Simulation summary

Mg2Ca7N6 (C2/m) was studied in DFT (r2SCAN), where its nearest-neighbour Mg–N distance equals 2.15 angstrom and its nearest-neighbour Ca–N distance equals 2.40 angstrom.
Within DFT (r2SCAN), Tb2TiO5 (Pnma) (at 600 K) is found to have a median phonon mean free path for heat conduction of 33 nm, a thermal-conductivity-weighted median phonon group velocity of 3.0 km/s and a τ_median of heat-conducting phonons of 9.7 ps.
Within hybrid DFT (HSE06), SrBr2F8 (I-4) is found to have a computed bandgap of 5.14 eV.
Within DFT (r2SCAN), Mo2W3Ta3 (Immm) (uniaxially strained by +2.4% along [001], zero transverse strain) is found to have a computed bandgap of 0.00 eV.
Within DFT (r2SCAN), Rb5ZnGeBr3 (P21/m) is found to have a computed bandgap of 0.64 eV.
ZrInS2 (R-3m) was studied in r2SCAN+rVV10, where its Vzz at the In nucleus equals 6.39 ×10²¹ V/m², its electric field gradient asymmetry η at the indium nucleus equals 0.00, its magnitude of the In quadrupole coupling constant equals 119 MHz, its highest nuclear quadrupole resonance frequency of indium equals 19.9 MHz, its Vzz at the Zr nucleus equals -2.77 ×10²¹ V/m² and its electric field gradient asymmetry η at the zirconium nucleus equals 0.00.
Within DFT (r2SCAN), K2SiO3 (Cmce) is found to have a nearest-neighbour Si–O distance of 1.60 angstrom and a nearest-neighbour K–O distance of 2.68 angstrom.
Na3Cd2CoO6 (C2/m) was studied in hybrid DFT (HSE06), where its computed bandgap equals 0.55 eV.